Formula  Symmetry  System  Method  Remark  Highest phonon wavenumber at q = 0 (without LO–TO splitting) [cm^-1]
GaCo4Y  F-43m, no. 216  ε_[001] = -1%, uniaxial  PBEsol  without LO-TO splitting  324
ordered CuIn0.5Ga0.5  P4/mmm, no. 123  lattice fixed to that of Ir2InGa  MACE-MPA-0 (machine-learned potential)  without LO-TO splitting  148